According to r2SCAN+rVV10, P-43m Cu3NbS4(110) on Fm-3m CaF2(110) has a shortest nearest-neighbour distance across the interface of 1.92 Å.
According to r2SCAN+rVV10, hexagonal Ba4Ta2O9(0001) covered by cubic Ag(100) has a shortest nearest-neighbour distance across the interface of 3.23 Å and an interface dipole (ID) of 0.874 eV.
According to r2SCAN+rVV10, P4/mmm MnGa(001) on Imma Zn2SnO4(001) [spinel (100)] has a shortest nearest-neighbour distance across the interface of 1.93 Å.
At the r2SCAN+rVV10 level, cubic GaN(100) covered by orthorhombic Nb5B6(010) shows a shortest nearest-neighbour distance across the interface of 2.09 Å and an interface dipole (ID) of -3.11 eV.
According to r2SCAN+rVV10, tetragonal Si3Ge(110) [diamond structure (100)] covered by cubic CaS(100) has a shortest nearest-neighbour distance across the interface of 2.33 Å and an interface dipole (ID) of -2.21 eV.
According to r2SCAN+rVV10, orthorhombic NaAlF4(010) covered by hexagonal NdGa2(0001) has a shortest nearest-neighbour distance across the interface of 2.63 Å and an interface dipole (ID) of 2.83 eV.
According to r2SCAN+rVV10, tetragonal SnF4(001) covered by hexagonal WN(10-10) has a shortest nearest-neighbour distance across the interface of 2.37 Å and an interface dipole (ID) of -1.99 eV.
At the r2SCAN+rVV10 level, I4/mcm Cr5B3(001) on I41/a SrZnF4(001) shows a shortest nearest-neighbour distance across the interface of 1.92 Å and an interface dipole (ID) of 1.42 eV.
According to r2SCAN+rVV10, rhombohedral B(10-11) covered by tetragonal BaSe3(100), fit 2 has a shortest nearest-neighbour distance across the interface of 1.98 Å and an interface dipole (ID) of 0.0759 eV.
At the r2SCAN+rVV10 level, tetragonal AlInAs2(001) [zincblende (100)] covered by cubic CdSe(100), fit 4 shows a smallest atom-to-atom distance between the two slabs of 2.50 Å.
According to r2SCAN+rVV10, P4/nmm AgLaOS(001) on P-4m2 Ga2AsP(100) [zincblende (110)] has a shortest nearest-neighbour distance across the interface of 2.34 Å and an interface dipole (ID) of -0.93 eV.
According to r2SCAN+rVV10, orthorhombic Ba2PdF6(100) covered by hexagonal PtSb(10-11) has a shortest nearest-neighbour distance across the interface of 2.21 Å and an interface dipole (ID) of 0.26 eV.
According to r2SCAN+rVV10, Fm-3m LaTe(100) on C2/c CaAl4O7(100) has a shortest nearest-neighbour distance across the interface of 2.36 Å and an interface dipole (ID) of 1.43 eV.
According to r2SCAN+rVV10, cubic MgO(100) covered by orthorhombic V2C(111) has a shortest nearest-neighbour distance across the interface of 1.94 Å and an interface dipole (ID) of 1.82 eV.
At the r2SCAN+rVV10 level, hexagonal CdBr2(0001) [4H polytype] covered by tetragonal NbAs(103) shows a shortest nearest-neighbour distance across the interface of 3.57 Å and an interface dipole (ID) of 0.26 eV.
At the r2SCAN+rVV10 level, I41/amd YSi2(001) on P4/nmm CaHI(001) shows a shortest nearest-neighbour distance across the interface of 3.72 Å and an interface dipole (ID) of 0.46 eV.
At the r2SCAN+rVV10 level, orthorhombic YF3(010) covered by tetragonal TiSb2(101) shows a shortest nearest-neighbour distance across the interface of 2.13 Å and an interface dipole (ID) of 0.70 eV.
At the r2SCAN+rVV10 level, tetragonal La2O2Te(103) covered by tetragonal Nb5Te4(100) shows a shortest nearest-neighbour distance across the interface of 3.15 Å and an interface dipole (ID) of 0.247 eV.
According to r2SCAN+rVV10, Fm-3m HfN(100) on R3m BaTiO3(11-20) has a shortest nearest-neighbour distance across the interface of 1.98 Å and an interface dipole (ID) of -1.36 eV.
According to r2SCAN+rVV10, rhombohedral Ba3P2O8(01-15) covered by TaN(10-10) [P-62m] has a shortest nearest-neighbour distance across the interface of 2.10 Å and an interface dipole (ID) of 1.02 eV.
According to r2SCAN+rVV10, cubic Si(100) covered by tetragonal Ba3In2O6(001) has a shortest nearest-neighbour distance across the interface of 1.65 Å and an interface dipole (ID) of -1.50 eV.
According to r2SCAN+rVV10, tetragonal BiOCl(001) covered by hexagonal LaCu2(10-11) has a shortest nearest-neighbour distance across the interface of 2.95 Å.
According to r2SCAN+rVV10, trigonal AlAsO4(0001) covered by cubic Pt(111) has a shortest nearest-neighbour distance across the interface of 2.08 Å and an interface dipole (ID) of 0.798 eV.
According to r2SCAN+rVV10, cubic ZnRh2O4(100) covered by tetragonal IrO2(110) has a shortest nearest-neighbour distance across the interface of 1.96 Å and an interface dipole (ID) of 0.82 eV.
At the r2SCAN+rVV10 level, tetragonal Ag2ZnSnS4(103) covered by trigonal Sc2C(01-11) shows a shortest nearest-neighbour distance across the interface of 2.24 Å and an interface dipole (ID) of -1.79 eV.
At the r2SCAN+rVV10 level, monoclinic YNbO4(010) covered by cubic Au(111) shows a shortest nearest-neighbour distance across the interface of 2.56 Å and an interface dipole (ID) of 0.569 eV.
According to r2SCAN+rVV10, P4/mmm Ba2Nb5O9(001) on Amm2 BaTiO3(100) has a shortest nearest-neighbour distance across the interface of 2.14 Å and an interface dipole (ID) of -1.95 eV.
At the r2SCAN+rVV10 level, cubic TiC(100) covered by tetragonal NbAs(001) shows a shortest nearest-neighbour distance across the interface of 2.13 Å.
According to r2SCAN+rVV10, tetragonal NbP(001) covered by monoclinic NbAs2(20-1) has a shortest nearest-neighbour distance across the interface of 2.63 Å.
At the r2SCAN+rVV10 level, I41md TaP(101) on P-3m1 TiS2(0001) shows a shortest nearest-neighbour distance across the interface of 2.33 Å and an interface dipole (ID) of -1.21 eV.
At the r2SCAN+rVV10 level, Fm-3m Pt(100) on I41/amd HfSiO4(110) shows a shortest nearest-neighbour distance across the interface of 2.09 Å and an interface dipole (ID) of 0.697 eV.
According to r2SCAN+rVV10, hexagonal CrSi2(10-10) covered by cubic MgRh2O4(110) has a shortest nearest-neighbour distance across the interface of 1.62 Å.